DFT results

r2SCAN+U gives Ni<sub>2</sub>CrO<sub>5</sub> (No. 141) a unit cell volume (32 atoms) of 372.5 Å³ and a volume per atom of 11.64 Å³.
r2SCAN gives Ti<sub>2</sub>Ni<sub>2</sub>GaP (No. 160) a unit cell volume (hexagonal axes) of 256.6 Å³, a number of formula units Z of 3 and a volume per atom of 14.26 Å³.
r2SCAN predicts that Zr4BN3 (Pm-3m) has a unit cell volume (8 atoms) of 101.0 Å³.
r2SCAN gives Ti<sub>2</sub>FeSb (No. 11) a cell volume V of 132.4 Å³ and a number of atoms in the cell of 8.
AM05 predicts that B2 CdAu (Pm-3m) has a unit cell volume of 36.60 Å³, a number of atoms in the cell of 2 and a volume per atom of 18.30 Å³.
r2SCAN predicts that Sr2TeSe5 (Cmm2) has a unit cell volume of 435.0 Å³ and a number of atoms in the cell of 16.
HSE06 predicts that Mg<sub>2</sub>HgZnSeTe<sub>3</sub> (No. 1) has a unit cell volume of 497.9 Å³, a number of formula units Z of 2 and a volume per atom of 31.12 Å³.
r2SCAN+D3(BJ) gives Sc2GeSe4 (R-3m) a volume of the unit cell (hexagonal axes, Z = 3) of 536.2 Å³.
r2SCAN+rVV10 gives KClO<sub>4</sub> (No. 62) a unit cell volume of 343.7 Å³ and a number of atoms in the cell of 24.
PBEsol predicts that FrCdP (No. 129) has a cell volume V of 180.2 Å³, a number of formula units Z of 2 and a volume per atom of 30.04 Å³.
PBEsol gives ScGe (No. 62) a volume of the unit cell of 148.4 Å³, a number of atoms in the cell of 8 and a volume per atom of 18.55 Å³.
r2SCAN+rVV10 predicts that C15H10F5NO (Cc) has a unit cell volume of 1276 Å³ and a number of atoms in the cell of 128.
PBEsol predicts that sulvanite Cu<sub>3</sub>NbS<sub>4</sub> has a unit-cell volume of 159.2 Å³ and a number of formula units Z of 1.
PBEsol predicts that B2 MgLa (Pm-3m) has a volume of the unit cell of 59.71 Å³, a number of formula units Z of 1 and a volume per atom of 29.86 Å³.
r2SCAN+rVV10 predicts that AuCu₃Cs₄Te₁₄Se₂ (P1, No. 1) has a unit cell volume of 824.9 Å³, a number of atoms in the cell of 24 and a volume per atom of 34.37 Å³.
r2SCAN+rVV10 predicts that Li<sub>3</sub>Ni<sub>2</sub>Mn<sub>3</sub>O<sub>8</sub> (No. 12) has a unit cell volume (Z = 2) of 277.8 Å³.
PBEsol gives Sn<sub>2</sub>Cd<sub>2</sub>Se<sub>3</sub>Te (No. 123) a unit cell volume of 203.7 Å³ and a number of formula units Z of 1.
r2SCAN gives RuGaC (No. 11) a cell volume of 150.4 Å³ and a number of atoms in the cell of 12.
r2SCAN predicts that V<sub>3</sub>Rh<sub>5</sub> (No. 55) has a unit cell volume (16 atoms) of 216.5 Å³ and a volume per atom of 13.53 Å³.
r2SCAN gives UTiV<sub>2</sub>O<sub>10</sub> (No. 70) a volume of the unit cell of 1378 Å³, a number of formula units Z of 8 and a volume per atom of 12.30 Å³.
PET-OMat-S (machine-learned potential) gives LaIr<sub>3</sub>GeSi (No. 194) a volume of the unit cell (Z = 2) of 210.6 Å³.
Stillinger-Weber (force field) predicts that ordered Hg<sub>0.5</sub>Zn<sub>0.5</sub>S (No. 8) has a unit cell volume (24 atoms) of 536.3 Å³.
PBEsol gives AlCu (No. 123) a unit cell volume (2 atoms) of 25.96 Å³.
r2SCAN+rVV10 predicts that AlBNSb (No. 8) has a unit cell volume of 250.6 Å³, a number of atoms in the cell of 16 and a volume per atom of 15.66 Å³.